Computed values

Formula & Space group & Functional & Result \\
\hline
TaP & I41md & r2SCAN & unit cell volume (Z = 4) 125.8 Å³ \\
AgGa4 & P-6m2 & PBEsol & unit-cell volume 173.1 Å³; number of atoms in the cell 10 \\
Sn3CoSc3Ge2 & P-62m & PET-OMat-S (machine-learned potential) & volume of the unit cell 180.5 Å³; number of atoms in the cell 9 \\
ZnMgLi2 & Fm-3m & PET-OMAD-S (machine-learned potential) & unit-cell volume (16 atoms) 261.6 Å³ \\
CdZnCs4Sb2H2 & Pm & r2SCAN & volume of the conventional unit cell 376.6 Å³; number of formula units Z 1 \\
Rb2Mn5O10 & C2/m & r2SCAN & volume of the conventional unit cell (34 atoms) 397.5 Å³ \\
Pb2ZnPt2 & P-3m1 & r2SCAN & cell volume (Z = 1) 110.6 Å³ \\
CaHfO2S & P4/mmm & PBE & unit cell volume (Z = 1) 85.69 Å³ \\
Li2CaI4 & Pmn21 & r2SCAN+rVV10 & cell volume 499.9 Å³; number of formula units Z 2; volume per atom 35.71 Å³ \\
2H-SiC & - & optB88-vdW & cell volume V (4 atoms) 42.05 Å³ \\
Mg4Sn3GeN8 & P1 & r2SCAN & conventional cell volume 213.7 Å³; number of formula units Z 1; volume per atom 13.36 Å³ \\
Ga2CS & P-4m2 & PBEsol & unit cell volume (4 atoms) 62.57 Å³; volume per atom 15.64 Å³ \\